Simulation summary

r2SCAN meta-GGA predicts that BAM (MgAlB<sub>14</sub>) has an upper limit of the phonon spectrum of 1072 cm-1, a ⟨ω<sub>ph</sub>⟩ of 628 cm-1, a Debye temperature from the first moment of the phonon density of states of 1205 K, a largest phonon band gap of 36 cm-1, a zero-point energy correction of 116.8 meV/atom and a specific heat c<sub>v</sub> at 298 K of 0.996 kJ/(kg K).
r2SCAN+U predicts that Ba2MnGe2O7 (P-421m) has an upper limit of the phonon spectrum of 851 cm-1, a maximum ω<sub>LO</sub>(Γ) of 851 cm-1, a ⟨ω<sub>ph</sub>⟩ of 327 cm-1, a Debye temperature from the first moment of the phonon density of states of 628 K, a largest phonon band gap of 179 cm-1 and a zero-point energy correction of 60.8 meV/atom.
r2SCAN meta-GGA gives ZrGe<sub>2</sub> (Cmcm, no. 63) an upper limit of the phonon spectrum of 254 cm-1, a ⟨ω<sub>ph</sub>⟩ of 169 cm-1, a Debye temperature from the first moment of the phonon density of states of 324 K, a largest phonon band gap of 0 cm-1, a zero-point energy correction of 31.4 meV/atom and a specific heat c<sub>v</sub> at 298 K of 0.298 kJ/(kg K).
r2SCAN meta-GGA gives Sr2ZnWO6 (P21/c) an upper limit of the phonon spectrum of 840 cm-1, a ⟨ω<sub>ph</sub>⟩ of 310 cm-1, a Debye temperature from the first moment of the phonon density of states of 594 K, a largest phonon band gap of 99 cm-1, a zero-point energy correction of 57.6 meV/atom and a specific heat c<sub>v</sub> at 298 K of 0.386 kJ/(kg K).
r2SCAN meta-GGA predicts that Cu2Sb-type MnAlGe has an upper limit of the phonon spectrum of 376 cm-1, a ⟨ω<sub>ph</sub>⟩ of 216 cm-1, a Debye temperature from the first moment of the phonon density of states of 415 K, a largest phonon band gap of 28 cm-1, a zero-point energy correction of 40.2 meV/atom and a specific heat c<sub>v</sub> at 298 K of 0.439 kJ/(kg K).
r2SCAN+rVV10 predicts that beta-FeSe (P4/nmm) (remark: may be too low, without LO-TO splitting) has an upper limit of the phonon spectrum of 282 cm-1.
r2SCAN meta-GGA predicts that BiAuO<sub>3</sub> (Pbcm, no. 57) has an upper limit of the phonon spectrum of 662 cm-1, a ⟨ω<sub>ph</sub>⟩ of 291 cm-1, a Debye temperature from the first moment of the phonon density of states of 558 K, a largest phonon band gap of 41 cm-1, a zero-point energy correction of 54.1 meV/atom and a specific heat c<sub>v</sub> at 298 K of 0.225 kJ/(kg K).
r2SCAN meta-GGA predicts that Sc5As4Te (Immm) has an upper limit of the phonon spectrum of 285 cm-1, a ⟨ω<sub>ph</sub>⟩ of 176 cm-1, a Debye temperature from the first moment of the phonon density of states of 337 K, a largest phonon band gap of 7 cm-1, a zero-point energy correction of 32.7 meV/atom and a specific heat c<sub>v</sub> at 298 K of 0.358 kJ/(kg K).
r2SCAN meta-GGA gives KSbB<sub>2</sub>O<sub>6</sub> (Cc, no. 9) an upper limit of the phonon spectrum of 1507 cm-1, a maximum ω<sub>LO</sub>(Γ) of 1499 cm-1, a ⟨ω<sub>ph</sub>⟩ of 526 cm-1, a Debye temperature from the first moment of the phonon density of states of 1010 K, a largest phonon band gap of 153 cm-1 and a zero-point energy correction of 97.9 meV/atom.
r2SCAN+rVV10 predicts that LaInS3 (P21/m) has an upper limit of the phonon spectrum of 382 cm-1, a maximum ω<sub>LO</sub>(Γ) of 382 cm-1, a ⟨ω<sub>ph</sub>⟩ of 176 cm-1, a Debye temperature from the first moment of the phonon density of states of 338 K, a largest phonon band gap of 0 cm-1 and a zero-point energy correction of 32.8 meV/atom.
r2SCAN meta-GGA predicts that KTl<sub>2</sub>Zn<sub>2</sub>F<sub>7</sub> (I4/mmm, no. 139) has an upper limit of the phonon spectrum of 513 cm-1 and a maximum ω<sub>LO</sub>(Γ) of 479 cm-1.
r2SCAN meta-GGA gives SrSe<sub>2</sub>O<sub>5</sub> (P-1, no. 2) an upper limit of the phonon spectrum of 908 cm-1, a maximum ω<sub>LO</sub>(Γ) of 908 cm-1, a ⟨ω<sub>ph</sub>⟩ of 335 cm-1, a Debye temperature from the first moment of the phonon density of states of 642 K, a largest phonon band gap of 160 cm-1 and a zero-point energy correction of 62.3 meV/atom.
r2SCAN+U gives Mg<sub>14</sub>CoFeO<sub>16</sub> (P4/mmm, no. 123) an upper limit of the phonon spectrum of 689 cm-1, a maximum ω<sub>LO</sub>(Γ) of 682 cm-1, a ⟨ω<sub>ph</sub>⟩ of 385 cm-1, a Debye temperature from the first moment of the phonon density of states of 739 K, a largest phonon band gap of 0 cm-1 and a zero-point energy correction of 71.6 meV/atom.
r2SCAN+rVV10 predicts that MgCd3Te4 (Amm2) has an upper limit of the phonon spectrum of 268 cm-1, a maximum ω<sub>LO</sub>(Γ) of 267 cm-1, a ⟨ω<sub>ph</sub>⟩ of 116 cm-1, a Debye temperature from the first moment of the phonon density of states of 222 K, a largest phonon band gap of 78 cm-1 and a zero-point energy correction of 21.6 meV/atom.
r2SCAN meta-GGA gives Mg<sub>2</sub>V<sub>2</sub>O<sub>7</sub> (C2/c, no. 15) an upper limit of the phonon spectrum of 1024 cm-1, a maximum ω<sub>LO</sub>(Γ) of 1024 cm-1, a ⟨ω<sub>ph</sub>⟩ of 418 cm-1, a Debye temperature from the first moment of the phonon density of states of 801 K, a largest phonon band gap of 153 cm-1 and a zero-point energy correction of 77.7 meV/atom.
r2SCAN+rVV10 predicts that ScAsS<sub>3</sub> (Pnma, no. 62) has an upper limit of the phonon spectrum of 389 cm-1, a ⟨ω<sub>ph</sub>⟩ of 217 cm-1, a Debye temperature from the first moment of the phonon density of states of 416 K, a largest phonon band gap of 0 cm-1, a zero-point energy correction of 40.3 meV/atom and a specific heat c<sub>v</sub> at 298 K of 0.520 kJ/(kg K).